| Crystal | Space group | Method | Remark | Result |
|---|---|---|---|---|
| AgSe32Te6W19 | R3, no. 146 | r2SCAN+rVV10 | the magnetic order is undecided | net magnetic moment 0.87 μB per formula unit |
| Sr2NdNi4 | R-3m | r2SCAN | 4f moments left out; the magnetic order is undecided | net moment per formula unit 0.00 μB |
| Cr2MnSb3 | P-3m1, no. 164 | LDA | doubtful; another spin order may be lower | net moment 1.86 μB/formula unit |
| Ca3Ir | P42/mnm | r2SCAN | - | total magnetic moment per formula unit 0.00 μ_B |
| Ge3Na3O14Si2Ta | P321, no. 150 | r2SCAN | - | magnetic moment 0.00 μB per formula unit |
| AgAu2CoIn2 | P-4m2, no. 115 | HSE06 | not the ground state | M_tot 2.08 μB per formula unit |
| zinc blende ZnPo | - | r2SCAN+rVV10 | - | total magnetic moment per formula unit 0.00 μ_B |
| BeCrF5Na | C2/c, no. 15 | r2SCAN+U | - | magnetic moment per formula unit 0.00 μB |
| Ag5CrF8 | Pnnm, no. 58 | r2SCAN | the magnetic order is undecided | magnetic moment 3.00 μB per formula unit |
| Au2MnZn3 | Cmmm, no. 65 | r2SCAN | - | total spin moment per formula unit 0.00 μB |
| galena (PbS) | Fm-3m | r2SCAN+rVV10 | - | total magnetic moment 0.00 μB per formula unit |
| PS3Y3 | R3c, no. 161 | r2SCAN | - | M_tot 0.00 μB per formula unit |
| Cl2O2Re | C2/m, no. 12 | r2SCAN+rVV10 | - | total magnetic moment per formula unit 0.00 μ_B |
| Ag2CaO4Ti | C2/c, no. 15 | HSE06 | - | total magnetic moment 0.00 μB/formula unit |
| CoF3H | P21/c, no. 14 | r2SCAN+rVV10 | - | M_tot 0.00 μB per formula unit |
| Al4Ge2NiY | R-3m, no. 166 | PBEsol | - | total magnetic moment per formula unit 0.00 μ_B |